PET-OMat-S (machine-learned potential) predicts that Pd3Te2 (R32) has a cell volume V (hexagonal axes) of 329.2 Å³, a number of formula units Z of 3 and a volume per atom of 21.95 Å³.
DFT (r2SCAN) gives Zn2Sn2AsP3 (C2) a cell volume V of 371.7 Å³ and a number of formula units Z of 2.
DFT (PBEsol) gives LaGaSi2 (P-3m1) a cell volume V of 167.8 Å³, a number of atoms in the cell of 8 and a volume per atom of 20.97 Å³.
DFT (PBE) gives YSbSe3 (Immm) a cell volume (Z = 4) of 550.5 Å³.
hybrid DFT (HSE06) predicts that Rb2TeO3 (P321) has a volume of the conventional unit cell (Z = 2) of 283.5 Å³ and a volume per atom of 23.62 Å³.
PBE+D3(BJ) gives NbSnS3Se (P3m1) a volume of the unit cell (Z = 1) of 123.1 Å³.
DFT (LDA) gives WMoTe4 (Pmma) a unit cell volume of 292.2 Å³ and a number of formula units Z of 2.
r2SCAN+D3(BJ) gives NbSnS4 (Pmmn) a cell volume (Z = 2) of 258.7 Å³.
vdW-DF3-opt2 predicts that beta-NaFeO2-type lithium selenogallate has a cell volume V (Z = 4) of 374.7 Å³.
MACE-MPA-0 (machine-learned potential) gives HfZrSi2O8 (I-4) a unit cell volume (24 atoms) of 242.3 Å³.
DFT (r2SCAN) gives FrRh(SO4)2 (P-1) a volume of the conventional unit cell of 182.0 Å³ and a number of atoms in the cell of 12.
r2SCAN50 gives LiAuH2 (R-3m) a cell volume V (hexagonal axes) of 131.0 Å³ and a number of formula units Z of 3.
PBE+U predicts that Bi4CoNi3O12 (P-1) has a unit-cell volume of 245.8 Å³ and a number of atoms in the cell of 20.
MACE-MPA-0 (machine-learned potential) gives Ti3CoNi2GeSi2 (Pm) a conventional cell volume of 120.6 Å³ and a number of atoms in the cell of 9.
DFT (PBE) predicts that ErMnGe3 (P63/mmc) has a volume of the conventional unit cell (Z = 2) of 178.9 Å³.
DFT (PBEsol) gives cubic dimagnesium silicide a unit cell volume of 253.0 Å³ and a number of formula units Z of 4.
PBEsol+SOC predicts that LaAlCl6 (Fm-3m) has a unit-cell volume of 1035 Å³ and a number of atoms in the cell of 32.
HSE12s predicts that Sc9Ni2Pd (Immm) has a cell volume V of 500.6 Å³ and a number of atoms in the cell of 24.
DFT (r2SCAN) gives Sr6SbAs2Br3 (C2/m) a cell volume V (Z = 2) of 829.5 Å³ and a volume per atom of 34.56 Å³.
rev-vdW-DF2 predicts that PbMgSe2 (P-6m2) has a unit cell volume of 266.6 Å³ and a number of atoms in the cell of 8.
DFT (r2SCAN) predicts that ScZr2Fe (Imm2) has a volume of the unit cell (8 atoms) of 158.7 Å³ and a volume per atom of 19.84 Å³.
r2SCAN+U+rVV10 gives VBr2·2H2O (C2/m) a unit cell volume of 250.9 Å³, a number of formula units Z of 2 and a volume per atom of 13.94 Å³.
DFT (r2SCAN) gives NbW2CN2 (P3m1) a unit cell volume (6 atoms) of 63.13 Å³ and a volume per atom of 10.52 Å³.
PET-MAD-S 1.6+D3(BJ) (machine-learned potential) predicts that BaGaBO3F2 (P63/m) has a unit cell volume (16 atoms) of 195.7 Å³.
MACE-MPA-0 (machine-learned potential) predicts that half-Heusler CuMgSb has a unit cell volume of 246.3 Å³, a number of formula units Z of 4 and a volume per atom of 20.52 Å³.
DFT (r2SCAN) predicts that BeGa2O4 (P21/m) has a conventional cell volume of 157.2 Å³ and a number of atoms in the cell of 14.
WC predicts that hexagonal trisodium antimonide has a volume of the unit cell of 234.7 Å³ and a number of formula units Z of 2.
PBE+D3(BJ) predicts that ZrSe2 (zirconium(IV) selenide) (Pa-3) has a volume of the conventional unit cell of 285.1 Å³ and a number of atoms in the cell of 12.
SevenNet-l3i5 (machine-learned potential) predicts that AuCu (I41/amd) has a unit cell volume (Z = 4) of 121.1 Å³ and a volume per atom of 15.14 Å³.
r2SCAN+D4 gives LiScSe2 (Imma) a unit cell volume of 640.3 Å³ and a number of atoms in the cell of 32.
DFT (PBE) gives CaLa2HfZn4 (R-3m) a volume of the conventional unit cell (hexagonal axes) of 565.1 Å³ and a number of formula units Z of 3.
DFT (PBEsol) predicts that CrMoP2 (P-3m1) has a volume of the unit cell (Z = 1) of 52.17 Å³.